DFT results

[r²SCAN] Nb4 Zr1 [#12]: D(E_F) = 1.49 per eV per atom
[r²SCAN] Ba1 Ni1 Zn4 [#71]: D(E_F) = 0.46 per eV per atom
[r²SCAN] LaNiRh2 [R-3m]: D(E_F) = 0.64 per eV per atom
[r²SCAN] Al6 Hf1 Sc1 [#123]: D(E_F) = 0.28 per eV per atom
[r²SCAN] In4 La5 Ni2 [#55]: D(E_F) = 0.70 per eV per atom
[r²SCAN] Ba2 Pd3 Sr2 [#12]: D(E_F) = 0.34 per eV per atom
[r²SCAN] Mn1 Nb2 Ti4 [#12]: D(E_F) = 1.11 per eV per atom
[r²SCAN] Ag1 Cu2 Mg8 [#12]: D(E_F) = 0.29 per eV per atom
[r²SCAN] Ca2 K3 O6 Pd1 [#12]: D(E_F) = 0.61 per eV per atom
[r²SCAN] Pt1 Sn1 Ta6 [#200]: D(E_F) = 1.26 per eV per atom
[r²SCAN] Co1 La2 Ni1 Sn4 [#38]: D(E_F) = 0.32 per eV per atom
[r²SCAN] Al1 Ni1 Si2 Sr1 [#119]: D(E_F) = 0.28 per eV per atom
[r²SCAN] Ag3 La2 Sc1 Sn4 [#115]: D(E_F) = 0.23 per eV per atom
[r²SCAN] Sb1 Ta5 [#65]: D(E_F) = 0.67 per eV per atom
[r²SCAN] CaRh3Ge7 [R-3c]: D(E_F) = 0.25 per eV per atom
[r²SCAN] ScZrMnCo3 [R3m]: D(E_F) = 0.68 per eV per atom
[r²SCAN] YTiAs [P4/nmm]: D(E_F) = 0.54 per eV per atom
[r²SCAN] Ir1 Mg2 Zn2 [#15]: D(E_F) = 0.38 per eV per atom
[r²SCAN] O1 Zr6 [#163]: D(E_F) = 0.43 per eV per atom
[r²SCAN] Ga2 Ge1 Rh1 [#63]: D(E_F) = 0.20 per eV per atom
[r²SCAN] Mg3 Pt1 Y4 [#123]: D(E_F) = 0.69 per eV per atom
[r²SCAN] Ga9 Ge11 La12 [#38]: D(E_F) = 0.37 per eV per atom
[r²SCAN] HfZn3 [R-3m]: D(E_F) = 0.38 per eV per atom
[r²SCAN] Ag2 Mg2 Rh1 [#65]: D(E_F) = 0.26 per eV per atom